Simulation summary

V4Ga5Al (P4/m, no. 83) by r²SCAN => density of states at the Fermi energy 0.47 per eV per atom